At the r²SCAN level, Chevrel-phase YMo6S8 shows a volume of 18.2 Å³ per atom.